TaSe4 (P4/mcc)
functional: PET-OMat-S (machine-learned potential)
unit cell volume (10 atoms): 228.5 Å³

La2Ag4CaCd (P4/mmm)
functional: DFT-PBE
cell volume V (Z = 1): 202.7 Å³

CdHg4Se5 (I-4)
functional: DFT-HSE06
unit cell volume: 588.9 Å³
number of formula units Z: 2

Zr8Fe3Ni (P422)
functional: PET-OMat-S (machine-learned potential)
cell volume V: 224.1 Å³
number of formula units Z: 1

Bi2BeV2O9 (Cmc21)
functional: r²SCAN+rVV10
unit-cell volume (Z = 4): 677.6 Å³

RuIrSb5Te (C2/m)
functional: DFT-r2SCAN
unit cell volume: 812.8 Å³
number of atoms in the cell: 32

Cu2Au7 (P-31m)
functional: DFT-r2SCAN
unit cell volume (9 atoms): 147.7 Å³

Pb3Ta2O8 (C2)
functional: PET-OMAD-S (machine-learned potential)
unit cell volume: 389.5 Å³
number of formula units Z: 2
volume per atom: 14.98 Å³